Computed values

[HISS] Cs4Zn2SnSi (space group Amm2, No. 38): cell volume V = 663.5 Å³, number of formula units Z = 2, volume per atom = 41.47 Å³
[DFT (r2SCAN)] Ta6CN2 (space group P-31m, No. 162): unit cell volume = 121.0 Å³, number of formula units Z = 1
[PET-OMat-S (machine-learned potential)] MgCdZn2Te4 (space group P-4m2, No. 115): unit cell volume = 259.4 Å³, number of atoms in the cell = 8
[RPBE] ordered Hf0.5Zr0.5O2 (space group P2_1/c, No. 14): cell volume (12 atoms) = 157.9 Å³
[DFT (r2SCAN)] Pb4SSe2Te (space group Pmm2, No. 25): unit cell volume (8 atoms) = 244.2 Å³, volume per atom = 30.53 Å³
[r²SCAN+D3(BJ)] NbRh (space group P4/mmm): conventional cell volume (Z = 1) = 30.81 Å³, volume per atom = 15.41 Å³
[PBE+D3(BJ)] Bi2Te3-type indium(III) telluride: volume of the unit cell (hexagonal axes, Z = 3) = 449.7 Å³, volume per atom = 29.98 Å³
[DFT (r2SCAN)] Ba2Ag2O2Se (space group Immm, No. 71): unit-cell volume (14 atoms) = 305.0 Å³, volume per atom = 21.79 Å³
[DFT (r2SCAN)] Nb24O25 (space group Pm-3m, No. 221): volume of the unit cell = 606.1 Å³, number of formula units Z = 1
[PET-OMat-S (machine-learned potential)] La2RuZn4 (space group P4/nmm): volume of the unit cell = 284.6 Å³, number of atoms in the cell = 14
[DFT (PBEsol)] rock salt zirconium nitride (space group Fm-3m, No. 225): cell volume = 93.80 Å³, number of atoms in the cell = 8
[DFT (r2SCAN)] Ti4CrC5 (space group I4/m): unit cell volume (20 atoms) = 197.0 Å³